Cd₂BaF₇ (I4/mmm, tetragonal)
functional: r2SCAN
reflectance at a wavelength of 450 nm: 2 %
reflectance at a wavelength of 550 nm: 2 %
reflectance at a wavelength of 633 nm: 1 %
reflectance at a wavelength of 650 nm: 1 %

Ni₄SrBaGe₂ (P6̄m2, hexagonal)
functional: r2SCAN
reflectance at a wavelength of 450 nm: 46 %
reflectance at a wavelength of 550 nm: 44 %
reflectance at a wavelength of 633 nm: 45 %
reflectance at a wavelength of 650 nm: 48 %

InPt₇P₂ (I4/mmm, tetragonal)
functional: r2SCAN
reflectance at a wavelength of 450 nm: 53 %
reflectance at a wavelength of 550 nm: 57 %
reflectance at a wavelength of 633 nm: 57 %
reflectance at a wavelength of 650 nm: 58 %

Ti₅C₃As₂ (R3̄m, rhombohedral)
functional: r2SCAN
reflectance at a wavelength of 450 nm: 48 %
reflectance at a wavelength of 550 nm: 47 %
reflectance at a wavelength of 633 nm: 51 %
reflectance at a wavelength of 650 nm: 52 %

Al₈Ag₃La₃ (Immm, orthorhombic)
functional: r2SCAN
reflectance at a wavelength of 450 nm: 62 %
reflectance at a wavelength of 550 nm: 61 %
reflectance at a wavelength of 633 nm: 59 %
reflectance at a wavelength of 650 nm: 59 %

In₃IrLa₃Si₂ (P6̄2m, hexagonal)
functional: r2SCAN
reflectance at a wavelength of 450 nm: 52 %
reflectance at a wavelength of 550 nm: 48 %
reflectance at a wavelength of 633 nm: 53 %
reflectance at a wavelength of 650 nm: 53 %

Zr5Rh6In (Immm)
functional: r2SCAN
reflectance at a wavelength of 450 nm: 43 %
reflectance at a wavelength of 550 nm: 42 %
reflectance at a wavelength of 633 nm: 47 %
reflectance at a wavelength of 650 nm: 48 %

InCa₂SrN (P4/mmm, tetragonal)
functional: r²SCAN+rVV10
reflectance at a wavelength of 450 nm: 26 %
reflectance at a wavelength of 550 nm: 28 %
reflectance at a wavelength of 633 nm: 27 %
reflectance at a wavelength of 650 nm: 27 %